crystal & space group & method & shifted branch-point energy relative to the valence band maximum [eV] \\
\hline
Cd1 Ge1 In2 N4 & Pmn2₁ & derived from HSE06 and from an estimate of the branch point (r2SCAN) & 1.935 \\